Computed values

r2SCAN+rVV10 with HSE06 band edges gives Zn on P's site in Sr2ZnP2 in Ibam a number of singly occupied orbitals in the +3 charge state of 0.00, a number of singly occupied orbitals in the +2 charge state of 1 and a number of singly occupied orbitals in the 0 charge state of 1. r2SCAN with HSE06 band edges gives a substitutional Al impurity at the Sn site in Ca2SnO4 in Pbam, No. 55 a number of singly occupied orbitals in the +3 charge state of 0.00, a number of singly occupied orbitals in the +2 charge state of 1, a number of singly occupied orbitals in the +1 charge state of 0.00, a number of singly occupied orbitals in the 0 charge state of 1 and a number of singly occupied orbitals in the -1 charge state of 0.00.